Simulation summary

Calculations on Bi2CuF12 in P-1 with r2SCAN+rVV10 yield a mh* (∥ layers) of 3.9 m_0, a hole DOS mass mdh of 4.9 m_0, an effective density of states in the valence band at room temperature of 2.8e+20 cm^-3, a ΔE to next VB (same spin) of 1.12 eV and a depth of the opposite-spin valence-band top below the VBM of 0.90 eV.
With r2SCAN+rVV10, we obtain for Cr2Se2IBr in Pmm2, no. 25 a mh* (∥ layers) of 0.19 m_0, a hole DOS mass mdh of 0.78 m_0, an effective density of states in the valence band at room temperature of 1.7e+19 cm^-3, a ΔE to next VB (same spin) of 0.05 eV and a depth of the opposite-spin valence-band top below the VBM of 0.07 eV.